Simulation summary

1. CeIr4B4 in P42/n: r2SCAN meta-GGA total magnetic moment 0.81 μB/formula unit
2. CuNbTe₂ (copper niobium telluride) in P6₃mc: r²SCAN+rVV10 magnetic moment per formula unit 0.00 μB
3. Sr₂GaSnN₃ (strontium gallium tin nitride) in P2₁/c: r2SCAN meta-GGA total magnetic moment 0.00 μB per formula unit
4. CaSiO₃ in P2₁2₁2₁: r2SCAN meta-GGA magnetic moment 0.00 μB per formula unit
5. Y3SbTe2Cl2 in Cmmm: r2SCAN meta-GGA magnetic moment 0.00 μB per formula unit
6. PdSr₂BON in P4/nmm: r²SCAN+rVV10 magnetic moment 0.00 μB/formula unit
7. intermetallic Ho₃Co₂Al₅ in P4/mbm: r2SCAN meta-GGA (remark: 4f moments left out) net magnetic moment 0.00 μB/formula unit
8. Sc16Ge15SiO56 in R-3m: r2SCAN meta-GGA magnetic moment per formula unit 0.00 μB
9. hexagonal FeGe in P6/mmm: AM05 (remark: other calculations of this phase find no net moment) total magnetic moment 1.27 μB per formula unit
10. Bi₂HgS₄ (bismuth mercury sulfide) in Fd3̄m: r²SCAN+D4 magnetic moment 0.00 μB/formula unit
11. HfIrCoAl in I-4m2: vdW-DF2 (remark: another spin order may be lower) net magnetic moment 1.00 μB/formula unit
12. Mg₈O₉H₂ in Cm: r²SCAN+rVV10 total spin moment per formula unit 0.00 μB
13. intermetallic La₆Co₂Pt in P3̄1m: r²SCAN+rVV10 magnetic moment per formula unit 0.00 μB
14. Rb2LiGe3As in P213: HSE06 hybrid DFT total spin moment 0.00 μB per formula unit
15. Cu7Si in Fm-3m: r2SCAN meta-GGA magnetic moment 0.00 μB/formula unit
16. monoclinic CuF2 in P21/c: revPBE+D3 (remark: in its own antiferromagnetic order) magnetic moment per formula unit 0.00 μB
17. Al₂MgSiP₄ in Pc: r2SCAN meta-GGA total magnetic moment 0.00 μB per formula unit
18. PbAuF₃ (lead gold fluoride) in Pnma: r2SCAN meta-GGA magnetic moment per formula unit 0.00 μB
19. intermetallic Nb₄Ni₃Os₉ in P4/mmm: r2SCAN meta-GGA magnetic moment 0.00 μB per formula unit
20. Ta2MnRu in P4/mmm: SOGGA total magnetic moment 0.10 μB/formula unit
21. Zn₂HfSe₄ (zinc hafnium selenide) in I4̄: r²SCAN+rVV10 magnetic moment 0.00 μB/formula unit
22. TaMn in Cmmm: rSCAN (remark: another spin order may be lower) total spin moment 1.74 μB per formula unit
23. Y₂CSe in R3̄m: r2SCAN meta-GGA magnetic moment per formula unit 0.00 μB
24. NaLi₄I₅ (sodium lithium iodide) in P3m1: r²SCAN+rVV10 net magnetic moment 0.00 μB/formula unit